{"compound": "Cu6InP3", "space_group": "P3m1", "method": "r²SCAN+rVV10", "net moment [μB/formula unit]": 0.00}
{"compound": "AgAsS", "space_group": "Pca21, #29", "method": "r²SCAN+D4", "net moment [μB per formula unit]": 0.00}
{"compound": "Mn2NiZn", "space_group": "P4/mmm", "method": "DFT-PBEsol", "remark": "another spin order may be lower", "total magnetic moment [μB/formula unit]": 7.82}
{"compound": "CsRh2Si2", "space_group": "I4/mmm, #139", "method": "DFT-PBE", "net magnetic moment [μB/formula unit]": 0.00}
{"compound": "ScCd8Al7Sb8Te8", "space_group": "P1", "method": "HSEsol", "net moment [μB/formula unit]": 0.00}
{"compound": "CePO4", "space_group": "P21/c", "method": "DFT-PBE", "total spin moment per formula unit [μB]": 1.00}
{"compound": "stannite Cu2ZnSnS4", "method": "r²SCANh", "magnetic moment [μB/formula unit]": 0.00}
{"compound": "CeNi4Al", "space_group": "Cmmm, #65", "method": "DFT-r2SCAN", "net magnetic moment [μB per formula unit]": 0.4}
{"compound": "Cs2MnF6", "space_group": "Fm-3m, #225", "method": "revPBE", "net moment per formula unit [μB]": 3.00}
{"compound": "C6I6", "space_group": "P21/c, #14", "method": "r²SCAN+rVV10", "net moment per formula unit [μB]": 0.00}
{"compound": "BPH6", "space_group": "Pmn21, #31", "method": "r²SCAN+rVV10", "total magnetic moment [μB/formula unit]": 0.00}
{"compound": "La2CrO6", "space_group": "C2/c, #15", "method": "r²SCAN+rVV10", "magnetic moment [μB per formula unit]": 0.00}